Calculated properties

## CaMo₂O₄ (Fd3̄m)
r2SCANh results
band gap by r2SCANh: 2.77 eV
excess of the least direct gap over the band gap by r2SCANh: 0.04 eV

## LiYbNb₂O₆F (I4̄m2)
r²SCAN results
interband ε2 (0.5 eV): 0.63
interband ε2 (0.75 eV): 0.62
interband ε2 (1 eV): 0.75
interband ε2 (1.25 eV): 0.47
interband ε2 (1.5 eV): 0.35
interband ε2 (2 eV): 0.34

## Cs₂Rb₂CdAs₂ (R3̄m)
HSE06 results
calculated least direct gap: 1.39 eV
calculated band gap with spin-orbit coupling: 1.13 eV

## K₂HfCl₄Br₂ (I4/m)
r²SCAN results
static dielectric constant: 6.8

## CaYMgZn (P4mm)
r²SCAN results
interband ε2 (0.5 eV): 73
interband ε2 (0.75 eV): 43
interband ε2 (1 eV): 26
interband ε2 (1.25 eV): 20
interband ε2 (1.5 eV): 15
interband ε2 (2 eV): 12

## La3ONS2 (C2/m), Zr on La's site, site 4i at 0.39 0 0.05, in the growth that favours it most
r2SCAN with HSE06 band edges results
remark: further charges may be stable
formation energy with Fermi level in mid gap: 0.48 eV

## WRu5, (10-10) film, about 8 Å thick ({11-20} on the underlying hexagonal axes)
LDA results
work function: 4.47 eV

## ScRuSn₂ (P3̄m1)
r²SCAN results
formation energy: -0.22 eV per atom

## Cs3KMn2Br9 (P-3m1)
r2SCAN+U+rVV10 results
electrons per atom (filled shells, Br 4p): 5.6
band centre from the Fermi level (filled shells, Br 4p): -1.80 eV

## InGaSe₃ (Cmc2₁)
HSE06 results
calculated least direct gap: 1.93 eV
calculated band gap with spin-orbit coupling: 1.72 eV

## strontianite (strontium carbonate), point defect Cuᵢ, in the growth that favours it most
r2SCAN with HSE06 band edges results
remark: further charges may be stable
formation energy with Fermi level at valence band top (charge 0): 4.65 eV
formation energy with Fermi level at valence band top (charge -1): 9.43 eV

## NaBa₂O₆At (Fm3̄m), -3.6% uniaxial strain along [001]
r²SCAN results
volume: 15.0 Å³ per atom